DFT results

According to PBE, Li₂YB₂C (I4/mmm, No. 139) (remark: doubtful: it includes the strain energy of another functional's geometry) has a formation energy per atom of -0.2 eV atom⁻¹. According to r2SCAN, TaNdO₄ (C2/c, No. 15) (remark: 4f moments left out) has a magnetization M of 0.0 Bohr magnetons per atom. According to PBE, Ir₄CeB₄ (P4₂/n, No. 86) has a formation energy per atom of -0.6 eV atom⁻¹. According to G0W0@r2SCAN, ReBe₃ZnN₅ (P2₁, No. 4) has a minimum direct gap from r²SCAN-based G₀W₀ of 2.97 eV and a ΔEg (direct minus fundamental, G0W0 from r²SCAN) of 0.02 eV. According to PBEsol, cubic BaF2 (Fm-3m) (+1.5% uniaxial strain along [110]) has an elastic strain energy of 0.915 meV/atom and a stress along the uniaxial loading direction (positive for tension) of 1.025 GPa. At the r2SCAN level, CdK₄P₂ (R3̄m, No. 166) shows a crystallographic density Dx of 2.17 g/cm3, a decomposition energy (negative if stable) of -67 meV/atom and a cohesive energy per atom of 2.08 eV atom⁻¹. At the PBEsol level, CaInSe2 (P4/nmm) shows a formation energy per atom of -1.2 eV atom⁻¹. According to PBEsol, Na₃K₇Cl₁₀ (Cmmm, No. 65) has a formation energy per atom of -1.9 eV atom⁻¹. At the MACE-MPA-0+D3(BJ) (machine-learned potential) level, a sheet of ZnSn₃O₄ (Pmm2, No. 25) (2 layers) shows a cleavage energy of 0.5 J m⁻². According to r2SCAN, La2SnGe2 (P4/mbm) has a formation energy per atom of -0.9 eV atom⁻¹. According to LDA, L11 PtCu (R-3m) (+4.5% uniaxial strain along [0001]) (remark: without LO-TO splitting) has a highest phonon wavenumber at q = 0 (without LO–TO splitting) of 222 cm⁻¹. At the LDA level, B2 PdCu (Pm-3m) (+2% uniaxial strain along [110]) shows an average vF of 3.672 10⁵ m/s, an elastic strain energy of 2.392 meV/atom and a stress along the uniaxial loading direction (positive for tension) of 2.959 GPa. According to r2SCAN, of the electrons alone, at long wavelengths, Ac2AsO4(N3) (P-1) has a birefringence magnitude of 0.160 and a refraction index of 1.813. According to PBEsol, elpasolite Cs2NaYF6 (Fm-3m) has a lowest optical-branch frequency at the BZ center (negative for an imaginary mode) of 64.89 cm⁻¹. According to PBEsol+DMFT at 600 K with no U on the anions, VMnMgTe₃ (P6̄c2, No. 188) (double counting: following, kelvin: 600) has a magnetic-ion character at the poorer band edge in DMFT, set to 0 if gapless or if a wide band determines the gap of 35 %. At the HSE06+D3 level, TlCl (R3m, No. 160) shows a magnetization M of 0.0 Bohr magnetons per atom. According to LDA, a neutral Mo-on-Te antisite in 2H-MoTe2 (P63/mmc) (under +1% of biaxial strain in the (0001) plane, 24-atom cell, Mo-rich) (remark: doubtful: it includes the strain energy of another functional's geometry) has a formation enthalpy of 4.1 eV. According to r2SCAN+rVV10 with independent particles and HSE06's gap, where absorption reaches 1 per μm, Sr3NbSb3O (Pnma) (remark: by direct transitions alone, 0.15 eV above the indirect gap) has a photon energy at α = 1 × 10⁴ cm⁻¹ of 1.42 eV. In the lab, CdTe (F-43m) shows a hole mass of 0.66 m_e (zincblende, 77 K). At the r2SCAN+D4 level, CdTe shows a harmonic average of the effective mass of holes over crystal directions of 0.208 m_0. At the Boltzmann equation in r2SCAN level, In₇GeIrO₈ (F4̄3m, No. 216) shows an isotropic average of the lattice thermal conductivity tensor at 300 K (Boltzmann transport, r2SCAN meta-GGA) of 5.56 W/m·K. According to r2SCAN, CoZrGeH (P4/nmm, No. 129) has a crystallographic density Dx of 7.74 g/cm3, a decomposition energy (negative if stable) of -20 meV/atom, a cohesive energy per atom of 4.71 eV atom⁻¹ and a DOS at the Fermi level of 0.38 per eV per atom. In the lab, BN (cubic, F-43m) at ambient pressure shows a band gap of 6.0 eV. According to GW (G0W0@PBE), BN (F-43m) (at 6 GPa) has a calculated E_gap of 6.1 eV. According to PBE+D3(BJ), PtVS₄ (P2/m, No. 10) has a lowest optical-branch frequency at the BZ center (negative for an imaginary mode) of -124.1 cm⁻¹. At the r2SCAN level, RaPd2Ga2 (C2/c) shows a crystallographic density Dx of 7.96 g/cm3, a decomposition energy (negative if stable) of 23 meV/atom, a cohesive energy per atom of 3.73 eV atom⁻¹ and a DOS at the Fermi level of 0.45 per eV per atom.